[HISS] Br3 Ga2 H2 I1 [P3m1]: calculated electronic band gap = 0.00 eV
[HSE06 hybrid DFT] Al1 As2 Ga2 P1 [Cm]: calculated electronic band gap = 2.14 eV
[r2SCAN meta-GGA] Mn1 O1 Pm1 Se2 [P4/nmm] (remark: 4f levels left out): calculated electronic band gap = 0.00 eV
[HSE06 hybrid DFT] K4PuO6 [R-3c]: calculated electronic band gap = 2.33 eV
[HSE06+D3(BJ)] S4 Se1 Sn4 Te3 [P3m1]: calculated electronic band gap = 0.00 eV
[GGA-PBEsol] Co1 Fe2 Ga1 [F-43m]: calculated electronic band gap = 0.00 eV
[GGA-PBEsol] Ni3 Se4 V1 [Imm2]: calculated electronic band gap = 0.00 eV
[HSE06 hybrid DFT] Ba2HfF8 [Cm]: calculated electronic band gap = 8.76 eV
[HSE06 hybrid DFT] Li2 Nb1 O6 Ta1 [Amm2], (001) plane strained biaxially by +0.5%: calculated electronic band gap = 5.05 eV
[HSEsol] Cl6 Fr2 In1 Sc1(110) slab [Fm-3m], slab thickness = 15.4 Å: calculated electronic band gap = 4.01 eV
[DFT-LDA] half-Heusler TiNiGe [F-43m]: calculated electronic band gap = 0.70 eV
[r2SCAN+rVV10] Cs3 O4 [Fdd2]: calculated electronic band gap = 0.07 eV
[r2SCAN+rVV10] vacancy-ordered double perovskite Cs2PdBr6 [Fm-3m]: calculated electronic band gap = 0.74 eV; vs measured: band gap = 1.6 eV
[HSE06 hybrid DFT] Al6 As1 N1 P4 [P3m1], 6 GPa: calculated electronic band gap = 1.08 eV
[HISS+SOC] Ga1 Ir1 Ti1 Zn1(110) slab [F-43m], slab thickness = 6.5 Å: calculated electronic band gap = 0.00 eV
[HSE06 hybrid DFT] Ca8Pt [Fm-3m], on the lattice of Ca8Co: calculated electronic band gap = 0.00 eV